1. Al2PN [P4/mmm]: HSE06 hybrid DFT volume of the conventional unit cell (4 atoms) 49.29 Å³
2. B3AlP2Sb2 [Amm2]: PET-MAD-S 1.6 (machine-learned potential) unit cell volume 267.2 Å³, number of atoms in the cell 16
3. IrAg3 [Pm-3m]: r2SCAN meta-GGA conventional cell volume (4 atoms) 65.28 Å³
4. monoclinic TiTaRu2 [P2/m]: r2SCAN+rVV10 unit cell volume 61.81 Å³, number of atoms in the cell 4, volume per atom 15.45 Å³
5. tetragonal KBiTi2O6 [I-42m]: MACE-MPA-0 (machine-learned potential) conventional cell volume 239.7 Å³, number of atoms in the cell 20, volume per atom 11.98 Å³
6. monoclinic TiTaN3 [C2/m]: r2SCAN meta-GGA unit-cell volume (Z = 4) 250.4 Å³
7. orthorhombic chromium monoboride: r2SCAN meta-GGA unit-cell volume (8 atoms) 66.08 Å³, volume per atom 8.260 Å³
8. orthorhombic ScBa2TaO6 [Pmm2]: DFT (PBE) volume of the conventional unit cell 144.0 Å³, number of formula units Z 1
9. Cd2Al [Cmmm]: HISS unit cell volume (12 atoms) 245.2 Å³, volume per atom 20.44 Å³
10. triclinic Cs5TlSc2(BO3)4 [P1]: r2SCAN meta-GGA volume of the unit cell (Z = 1) 465.8 Å³
11. tetragonal TiW2N [P4/nmm]: DFT (PBEsol) unit cell volume (Z = 2) 102.0 Å³
12. TiPtSe4 [P2/m]: r2SCAN+D3(BJ) volume of the unit cell 131.5 Å³, number of atoms in the cell 6
13. Heusler DyPd2Sn: r2SCAN meta-GGA unit-cell volume 305.4 Å³, number of atoms in the cell 16
14. PbBe2(PO4)2 [P21/c]: r2SCAN meta-GGA volume of the conventional unit cell (52 atoms) 615.7 Å³
15. Co3PtCu5 [Fmm2]: DFT (PBEsol) unit cell volume (Z = 4) 414.4 Å³, volume per atom 11.51 Å³
16. HfZr3S8 [P-4m2]: r2SCAN meta-GGA cell volume (12 atoms) 248.1 Å³
17. Li2SnS2Se [Cmc21]: BEEF-vdW unit cell volume (24 atoms) 573.1 Å³
18. tetragonal NiCuAl2 [P4/mmm]: PW91 cell volume 50.95 Å³, number of atoms in the cell 4, volume per atom 12.74 Å³
19. RbCeSn2Cl8 [C2/m]: r2SCAN+U unit cell volume 833.5 Å³, number of atoms in the cell 24
20. orthorhombic Ta2WCN2 [Amm2]: DFT (PBE) volume of the conventional unit cell 138.2 Å³, number of atoms in the cell 12
21. NaSnP [P63mc]: DFT (PBEsol) unit cell volume 150.5 Å³, number of formula units Z 2, volume per atom 25.09 Å³
22. rhombohedral HfOI2 [R3m]: HSE06+D3 unit-cell volume (hexagonal axes) 287.8 Å³, number of formula units Z 3
23. rhombohedral Co2NiAl4 [R3m]: r2SCAN meta-GGA volume of the unit cell (hexagonal axes) 267.3 Å³, number of atoms in the cell 21
24. antifluorite potassium hexachloroplatinate [Fm-3m]: r2SCAN+rVV10 cell volume (36 atoms) 901.1 Å³, volume per atom 25.03 Å³